## Pa$_3$SiN$_6$ [#36]
HSE06 results
largest unsigned sphere-projected magnetic moment among protactinium sites: 0.30 Bohr magnetons

## Ac2CuIrO8 [P-1]
HSE06 results
largest unsigned sphere-projected magnetic moment among iridium sites: 0.73 Bohr magnetons
largest unsigned sphere-projected magnetic moment among oxygen sites: 0.33 Bohr magnetons

## CuPdCl$_4$ [#2]
HSE06 results
largest unsigned sphere-projected magnetic moment among copper sites: 0.66 Bohr magnetons

## Li$_2$NiZrO$_4$ [#119]
HSE06 results
largest unsigned sphere-projected magnetic moment among nickel sites: 1.68 Bohr magnetons